First-principles data

amorphous O-Sc (40 at.% Sc, balance O), Ge dopant on a Sc site, averaged over sites by DFT (r2SCAN) (remark: the same calculation in HSE06 failed its lab check; a learned potential made the glass) => trap level Et − Ev (1+/0) 3.45 eV, trap level Et − Ev (0/1-) 2.17 eV, trap level Et − Ev (1+/1-) 2.81 eV
rhombohedral ordered ZnTe₀.₅Se₀.₅ in R3m, N dopant on a Te site by hybrid DFT (HSE06) => trap level Et − Ev (0/1-) 0.06 eV, trap depth Ec − Et (0/1-) 1.48 eV
monoclinic CsTeSe₃ in P2₁/c, S dopant on a Se site, 4e site (0.12, 0.6, 0.47) by r2SCAN+rVV10 with HSE06 band edges (remark: further charges may be stable) => trap level Et − Ev (0/2-) 0.89 eV, trap depth Ec − Et (0/2-) 0.41 eV
CuInHfS4 in Imma, S vacancy, site 8i at 0.25 0.25 0.01 by r2SCAN with HSE06 band edges (remark: further charges may be stable) => trap level Et − Ev (2+/0) 1.10 eV, trap depth Ec − Et (2+/0) 0.20 eV
luzonite-type In₀.₂₅Ga₀.₇₅N, N-on-In antisite by hybrid DFT (HSE06) (remark: further charges may be stable) => trap level Et − Ev (2+/1+) 0.78 eV, trap depth Ec − Et (2+/1+) 1.36 eV, trap level Et − Ev (1+/0) 2.04 eV, trap depth Ec − Et (1+/0) 0.10 eV
orthorhombic Bi₃B₅O₁₂ in Pnma, Be dopant on a B site, on the 4c site with fractional coordinates (0.44, 0.25, 0.61) by hybrid DFT (HSE06) (remark: further charges may be stable) => trap level Et − Ev (0/1-) 0.76 eV, trap depth Ec − Et (0/1-) 3.93 eV
alpha-BaZn₂As₂ in Pnma, Li dopant on a Zn site, on the 4c site with fractional coordinates (0.1, 0.25, 0.05) by hybrid DFT (HSE06) => trap level Et − Ev (0/1-) 0.00 eV, trap depth Ec − Et (0/1-) 0.78 eV
PdSe2O5 in C2/c, Er on Pd's site by r2SCAN+rVV10 with HSE06 band edges (remark: further charges may be stable; 4f levels left out) => trap level Et − Ev (1+/0) 1.90 eV, trap depth Ec − Et (1+/0) 0.96 eV
orthorhombic CuHg₂InS₄ in Pmn2₁, In-on-Hg antisite by r2SCAN with HSE06 band edges => trap level Et − Ev (1+/0) 0.72 eV, trap depth Ec − Et (1+/0) 0.00 eV
monoclinic ZrSi₂O₆ in C2/c, Si-on-Zr antisite by DD-RSH-CAM => trap level Et − Ev (2+/1+) 0.90 eV, trap depth Ec − Et (2+/1+) 8.28 eV, trap level Et − Ev (1+/0) 2.20 eV, trap depth Ec − Et (1+/0) 6.98 eV
triclinic Ca₄P₆O₁₉ in P1̄, H at an interstitial site by r2SCAN with HSE06 band edges => trap level Et − Ev (1+/1-) 4.28 eV, trap depth Ec − Et (1+/1-) 3.15 eV
α-CaAlF₅, Ti dopant on an Al site by hybrid DFT (HSE06) => trap level Et − Ev (1+/0) 4.46 eV, trap depth Ec − Et (1+/0) 5.17 eV, trap level Et − Ev (0/1-) 8.23 eV, trap depth Ec − Et (0/1-) 1.40 eV
orthorhombic PtSiSb in Pbca, H at an interstitial site by hybrid DFT (HSE06) => trap level Et − Ev (1+/0) 0.38 eV, trap depth Ec − Et (1+/0) 0.00 eV
orthorhombic CaZr₂TeO₈ in Cmmm, Zr-on-Te antisite by hybrid DFT (HSE06) (remark: further charges may be stable) => trap level Et − Ev (1-/2-) 0.94 eV, trap depth Ec − Et (1-/2-) 3.00 eV
orthorhombic Mg₂ZnSeS₂ in Cmc2₁, N dopant on a Se site by r2SCAN with HSE06 band edges (remark: further charges may be stable) => trap level Et − Ev (2+/0) 0.24 eV, trap depth Ec − Et (2+/0) 3.57 eV, trap level Et − Ev (0/1-) 0.92 eV, trap depth Ec − Et (0/1-) 2.89 eV
rhombohedral Tl₂Pb(SeO₄)₂ in R3̄m, missing O atom, on the 6c site with fractional coordinates (0, 0, 0.32) by r2SCAN+rVV10 with HSE06 band edges (remark: further charges may be stable; The perfect crystal gains by a distortion that a defect or a carrier set off in another calculation, so it is probably unstable at 0 K, and these numbers are for the undistorted form) => trap level Et − Ev (2+/0) 0.93 eV, trap depth Ec − Et (2+/0) 3.93 eV
amorphous O-Nb (28.6 at.% Nb, balance O), Bi dopant on a Nb site, averaged over sites by hybrid DFT (HSE06) (remark: this method failed its lab check; a learned potential made the glass; the carrier often lies away from the defect) => trap level Et − Ev (2-/3-) 3.92 eV, trap depth Ec − Et (2-/3-) 0.39 eV
ZnAs in Pbca, Se on As's site by r2SCAN with HSE06 band edges => trap level Et − Ev (1+/1-) 0.66 eV, trap depth Ec − Et (1+/1-) 0.24 eV
monoclinic SrCuScSe₃ in P2₁/m, Mg dopant on a Cu site by r2SCAN with HSE06 band edges => trap level Et − Ev (1+/0) 1.27 eV, trap depth Ec − Et (1+/0) 0.03 eV
3R delafossite YCuO₂, missing O atom by DD-RSH-CAM (remark: further charges may be stable) => trap level Et − Ev (2+/1+) 1.40 eV, trap depth Ec − Et (2+/1+) 3.59 eV, trap level Et − Ev (1+/0) 1.85 eV, trap depth Ec − Et (1+/0) 3.14 eV
monoclinic Ba₃Sn₂P₄ in P2₁/c, missing P atom, 4e site (0.07, 0.68, 0.2) by r2SCAN+rVV10 with HSE06 band edges (remark: further charges may be stable) => trap level Et − Ev (1+/0) 1.33 eV, trap depth Ec − Et (1+/0) 0.02 eV
rhombohedral ordered LiTa₀.₅Nb₀.₅O₃ in R3, N dopant on an O site, Wyckoff 9b, (x, y, z) = (0.05, 0.7, 0.28) by DD-RSH-CAM => trap level Et − Ev (3+/2+) 2.84 eV, trap depth Ec − Et (3+/2+) 3.47 eV
ordered Hf₀.₅Zr₀.₅O₂ in Pc, missing Zr atom, ordered alloy phase by DFT (r2SCAN) (remark: the host may rearrange around v_Zr(-1); v_Zr can rearrange into a lower defect) => trap level Et − Ev (1-/2-) 1.07 eV
triclinic PtSi₃As₂ in P1, S dopant on an As site, 1a site at (0.94, 0.56, 0.59) by DD-RSH-CAM (remark: further charges may be stable) => trap level Et − Ev (1+/0) 0.54 eV, trap depth Ec − Et (1+/0) 0.00 eV